- RbB<sub>5</sub>O<sub>6</sub>(OH)<sub>4</sub>·2H<sub>2</sub>O (space group Aea2): r²SCAN+rVV10 ΔE<sub>hull</sub> 6 meV/atom, E<sub>coh</sub> per atom 5.19 eV per atom, volumetric mass density 2.03 g cm⁻³
- Ge<sub>3</sub>As<sub>2</sub>P (space group C2/m): r²SCAN+rVV10 m<sub>h</sub>* (4° from a) 0.15 m₀, hole mass along the b-axis 0.73 m₀, valence-band hole effective mass at an angle of 4° to the reciprocal axis c* 2.7 m₀
- chalcopyrite ZnSnN<sub>2</sub>: DFT (r2SCAN) calculated minimum vertical gap between the valence and conduction bands 0.39 eV, bandgap calculated with spin–orbit coupling (SOC) 0.38 eV
- KRhNpS<sub>3</sub> (space group Cmcm): DFT (r2SCAN) formation energy per atom -1.39 eV per atom
- BaMgAs<sub>2</sub> (space group Fmm2): r²SCAN + SOC (remark: The undoped crystal's own electrons and holes change the coefficient by 10 μV/K or more up to 10²⁰ per cm³ at 300 K, up to 10²¹ at 600 K and up to 10²¹ at 900 K, and the second set's often at heavier doping and lower temperature too. Those values, of which some even have their sign reversed, hang on the gap, and on giving electrons and holes the same relaxation time. r2SCAN usually makes a gap too narrow. HSE06 gives these bands a gap of 0.12 eV) intrinsic S<sub>aa</sub>(300 K) -61 μV/K, intrinsic S<sub>aa</sub>(600 K) -35 μV/K, intrinsic S<sub>aa</sub>(900 K) -27 μV/K, intrinsic b-axis thermopower at room temperature 53 μV/K, intrinsic b-axis thermopower at 600 K 115 μV/K, intrinsic b-axis thermopower at 900 K 118 μV/K
- beta-ZrSi (space group Cmcm): hybrid DFT (HSE06) frequency of the lowest Γ-point optical mode (negative values denote imaginary frequencies) 161.4 cm-1
- monoclinic Dy<sub>2</sub>O<sub>3</sub>(1 0 0) surface (space group C2/m), terminated by DyO over O and, on the other side, terminated by O over Dy: DFT (r2SCAN) surface energy averaged over both terminations 1.35 J/m^2, occupied surface-state energy relative to the VBM 0.23 eV, unoccupied surface-state depth (E<sub>c</sub> − E<sub>ss</sub>) 0.92 eV, mean tensile surface stress averaged over in-plane directions 0.9 N/m
- Sr<sub>4</sub>AgCu<sub>3</sub> (space group Pmm2), +1% uniaxial deformation along [100]: DFT-PBEsol mean density of states in a window of roughly ±0.2 eV centred on E<sub>F</sub> 0.551 states/eV per atom, strain energy E<sub>s</sub> 0.180 meV/atom, σ (uniaxial, tension positive) 0.291 GPa